Calculated properties

Ba₆Ag₅ (space group Immm)
functional: revTPSS
magnetic moment: 0.00 μB per formula unit

NaGdZn6V16O48 (space group P1)
functional: DFT-r2SCAN
remark: the magnetic order is undecided
magnetic moment: 7.00 μB per formula unit

Tb₃P₂Se (space group P3̄m1)
functional: DFT-r2SCAN
remark: 4f moments left out
magnetic moment: 0.00 μB per formula unit

Lu₂Cu₂O₅ (space group Pna2₁)
functional: DFT-r2SCAN
magnetic moment: 0.00 μB per formula unit

Ag2SeO3 (space group P21/c)
functional: r2SCAN+rVV10
magnetic moment: 0.00 μB per formula unit

MgTi₂Au₃ (space group P4/mmm)
functional: DFT-r2SCAN
remark: another spin order may be lower
magnetic moment: 2.04 μB per formula unit

Ba₃Al₂Si₃ (space group R32)
functional: vdW-DF3-opt2
magnetic moment: 0.00 μB per formula unit

ZrTi5C6 (space group C2/m)
functional: DFT-r2SCAN
magnetic moment: 0.00 μB per formula unit